Calculated properties

## trigonal ordered W0.5Mo0.5Al5 [P312, no. 149], biaxial ε∥ = -2%, (10-10) plane
DFT-PBE results
lattice parameter c: 8.707 Å
mass per unit volume: 5.059 g/cc
average nearest-neighbor distance: 2.712 Å
smallest first-neighbour distance of molybdenum: 2.708 Å
longest Mo–X distance (X = first-shell neighbor): 2.878 Å
perpendicular strain ε⊥ along the (10-10) normal: 1.198 %

## alpha-alane (AlH3), biaxial ε∥ = -1%, (10-10) plane
DFT-PBEsol results
lattice parameter c: 11.62 Å
mass per unit volume: 1.610 g/cc
average nearest-neighbor distance: 1.717 Å
smallest first-neighbour distance of aluminum: 1.715 Å
longest Al–X distance (X = first-shell neighbor): 1.721 Å
perpendicular strain ε⊥ along the (10-10) normal: 0.235 %
measured: unstrained AlH3 (R-3c): density = 1.48 g/cm³; unstrained AlH3 (hexagonal, R-3c): c = 11.81 Å

## tetragonal PbTiO3 [P4mm], +2% biaxial strain in the (001) plane
DFT-PBEsol results
remark: doubtful
lattice parameter c: 4.054 Å
mass per unit volume: 8.001 g/cc
perpendicular strain ε⊥ along the (001) normal: -4.768 %
measured: unstrained PbTiO3 (P4mm): density = 7.96 g/cm³; unstrained PbTiO3 (tetragonal, P4mm): a = 3.905, c = 4.152 Å (298 K)

## trigonal Ge2As2Te5 [P-3m1, no. 164], Al substitutional on Ge, 1/8 substitution
rev-vdW-DF2 results
remark: doubtful
lattice parameter c: 16.62 Å